Simulation summary

Sc2TiO5 (Cmc21) was studied in Boltzmann equation in the hybrid HSE06, where its off-diagonal share of the lattice thermal conductivity at 300 K in an HSE06 BTE calculation equals 6.97 %, its max/min LTC anisotropy at 300 K (DFT-HSE06 + BTE) equals 1.24, its min. principal κ_L (300 K, BTE, HSE06) equals 7.99 W m-1 K-1, its average phonon broadening relative to mode frequency at 300 K from the BTE with the HSE06 hybrid functional equals 2.25 % and its average lattice thermal conductivity at 300 K (HSE06) equals 9.17 W m-1 K-1.
Within Boltzmann equation in the hybrid HSE06, MnV2O5 (Cmcm) is found to have an off-diagonal share of the lattice thermal conductivity at 300 K in an HSE06 BTE calculation of 5.91 % and an average phonon broadening relative to mode frequency at 300 K from the BTE with the HSE06 hybrid functional of 2.53 %.
Within Boltzmann equation in the hybrid HSE06, Cs2NaCrF6 (R-3m) is found to have an off-diagonal share of the lattice thermal conductivity at 300 K in an HSE06 BTE calculation of 21.81 % and an average phonon broadening relative to mode frequency at 300 K from the BTE with the HSE06 hybrid functional of 5.13 %.
Within Boltzmann equation in the hybrid HSE06, dolomite-type MgSn(BO3)2 is found to have an off-diagonal share of the lattice thermal conductivity at 300 K in an HSE06 BTE calculation of 1.81 %, a max/min LTC anisotropy at 300 K (DFT-HSE06 + BTE) of 1.49, a κ_L along the lowest-κ_L direction (HSE06, 300 K) of 10.72 W m-1 K-1, an average phonon broadening relative to mode frequency at 300 K from the BTE with the HSE06 hybrid functional of 0.86 % and an average lattice thermal conductivity at 300 K from the Boltzmann transport equation (HSE06) of 14.20 W m-1 K-1.